r2SCAN run on Os₃Ga₂As₅ (I4/mmm, No. 139) finished: total magnetic moment = 0.00 μB per formula unit
HSE06 run on CuAu-ordered GaAlN₂ finished: magnetic moment = 0.00 μB per formula unit
PBEsol run on Ni₄Cu₃Ag₂ (Imm2, No. 44) (remark: another spin order may be lower) finished: magnetic moment per formula unit = 0.66 μB
r2SCAN run on Sr₃Pd₂Bi₂S (R3̄m, No. 166) finished: total magnetic moment = 0.00 μB per formula unit
r2SCAN run on SrRhBi₂ (Immm, No. 71) finished: net moment = 0.00 μB/formula unit
r2SCAN run on LaGa₂ (I4₁/amd, No. 141) finished: total spin moment = 0.00 μB per formula unit
r2SCAN run on Nb₃S₂ (I4/mmm, No. 139) finished: total magnetic moment per formula unit = 0.00 μB
r2SCAN run on MnN (manganese mononitride) (Fm3̄m, No. 225) (remark: other calculations of this phase find no net moment) finished: magnetic moment = 3.64 μB/formula unit
r2SCAN+rVV10 run on AgNiCl₄ (P2/m, No. 10) (remark: the magnetic order is undecided) finished: net moment per formula unit = 0.00 μB
r2SCAN+U run on GaV₂O₄ (I4₁/amd, No. 141) finished: net moment = 0.00 μB/formula unit
HSE06 run on Nowotny–Juza lithium zinc phosphide finished: total magnetic moment = 0.00 μB per formula unit
CAM-B3LYP run on Tl₂MnSnTe₄ (I4̄2m, No. 121) finished: total spin moment = 0.00 μB per formula unit